DFT results

| compound | space group | case | theory | remark | surface energy [J/m2] |
|---|---|---|---|---|---|
| Co₄Al₅Si | P3m1 | (101̄0) slab | r2SCAN meta-GGA | - | 1.88 |
| CsRbKAuPb₃Sn | Pc | (1 0 0) slab | r²SCAN+rVV10 | - | 0.30 |
| WB₄ | P6₃/mmc | (101̄0) slab | r2SCAN meta-GGA | - | 2.97 |
| Cr₂MnZnF₈ | C2/m | (1 0 0) slab, film thickness 3.4 Å | GGA-PBEsol | not the ground state | 0.50 |
| CaSn₂S₄ | Cmmm | (1 1 1) slab | r²SCAN+rVV10 | - | 0.25 |
| NiTi3S6 | R-3 | (0001) surface | r2SCAN meta-GGA | - | 0.39 |
| LaPt₂Au₃ | Imm2 | (1 1 2) slab | DFT-LDA | - | 1.55 |
| Cs₂Te₃ | Cmc2₁ | (1 1 0) slab | r²SCAN+rVV10 | - | 0.24 |
| perovskite RbCuF₃ | I4/mcm | (1 0 0) slab, film thickness 11.8 Å | SevenNet-l3i5 (machine-learned potential) | - | 0.22 |
| Hf₃In₂P₂ | R3̄m | (101̄7) slab | r2SCAN meta-GGA | - | 0.66 |
| tetragonal scheelite BiVO₄ | - | (1 1 2) slab | r2SCAN meta-GGA | - | 0.52 |
| 1T-HfTe2 | P-3m1 | (0001) surface, ending in Te over Hf | r²SCAN+rVV10 | - | 0.17 |
| PaTaC₂ | Pnma | (1 0 1) slab | r2SCAN meta-GGA | - | 2.65 |
| ZrTi₃CrMn₃Fe₄ | Cm | (1 0 0) slab | r2SCAN meta-GGA | - | 2.41 |
| RuAl₂ | I4/mmm | (0 0 1) slab, film thickness 8.4 Å | AM05 | doubtful: it includes the strain energy of another functional's geometry | 2.01 |
| Sc₄ZrZn | P4/mmm | (1 1 0) slab, film thickness 9.1 Å | r²SCAN+D3(BJ)-ATM | - | 1.43 |
| CaMgGe | Pnma | (001) surface, 16.6 Å film | WC | doubtful: it includes the strain energy of another functional's geometry | 0.89 |
| Tl₂W₂O₇ | P1̄ | (1 1 1) slab | r2SCAN meta-GGA | perhaps lowered by a distortion | 0.26 |
| La₂₃RuO₂₄(O₂)₁₂ | Pm | (0 1 0) slab | r2SCAN meta-GGA | perhaps lowered by a distortion | 0.96 |
| Na₃Bi | P3̄c1 | (0001) slab, film thickness 14.4 Å | PET-OMat-S (machine-learned potential) | - | 0.22 |
| Y₂LuScO₆ | P6̄m2 | (112̄0) slab, film thickness 7.2 Å | SCAN+rVV10 | doubtful: it includes the strain energy of another functional's geometry | 1.51 |
| CsRbKSb | F4̄3m | (1 0 0) slab | r²SCAN+rVV10 | - | 0.39 |
| KPrS₂ | R3̄m | (101̄1) slab, half a plane of K termination above S | r²SCAN+rVV10 | - | 0.75 |
| Zr₄CuGe | I422 | (3 1 2) slab | r2SCAN meta-GGA | - | 1.84 |
| SrPdSi | P2₁3 | (0 0 1) slab, film thickness 13.0 Å | SCAN+rVV10 | doubtful: it includes the strain energy of another functional's geometry | 1.28 |
| Sr₂SiS₄ | P2₁/m | (0 1 1) slab | r²SCAN+rVV10 | - | 0.46 |
| ZnSnAsP | I212121 | (001) surface | r²SCAN+rVV10 | may be polar | 1.09 |
| NbAu | P4/nmm | (1 1 0) slab | r2SCAN meta-GGA | - | 1.66 |
| Ta₂VO₆ | P4₂/mnm | (1 0 0) slab, film thickness 4.8 Å | GGA-PBEsol | not the ground state | 1.19 |
| DyPdCd₂ | Cmcm | (0 1 0) slab | r2SCAN meta-GGA | - | 1.10 |
| BaNd₂S₄ | I4̄2d | (1 0 0) slab, differently terminated | r²SCAN+rVV10 | perhaps lowered by a distortion | 0.87 |
| La3BiAsO | P21/m | (100) surface, ending in La over As | r²SCAN+rVV10 | - | 1.08 |